With GFN1-xTB (tight binding), we obtain for Ga₂Al₂NP₃ in Cm a volume of the unit cell of 311.1 Å³ and a number of formula units Z of 2.
With MS2, we obtain for macedonite (lead titanate) a volume of the conventional unit cell of 63.80 Å³ and a number of atoms in the cell of 5.
With r2SCAN, we obtain for ordered CdSe₀.₅S₀.₅ in Pna2₁ a cell volume V (16 atoms) of 432.2 Å³ and a volume per atom of 27.01 Å³.
Calculations on C7H8N2S in P21/c with r2SCAN+rVV10 yield a unit cell volume (72 atoms) of 709.2 Å³.
Calculations on MoIr₃ in P6̄m2 with PBE yield a unit cell volume of 58.82 Å³ and a number of atoms in the cell of 4.
Calculations on TlScZrS₆ in C2/m with r2SCAN+rVV10 yield a unit cell volume (Z = 4) of 788.0 Å³.
With LAK, we obtain for Ba2MgTe2I2 in I4/mmm a cell volume (Z = 2) of 583.1 Å³ and a volume per atom of 41.65 Å³.
With HSE06, we obtain for Mg₂Pb₃GeSn₂Te₈ in C2/m a unit cell volume of 989.5 Å³ and a number of formula units Z of 2.